Calculated properties

Crystal; Space group; Theory; Volume [Å3/atom]
Ho2NdK3Te6; C2/m; r²SCAN+rVV10; 35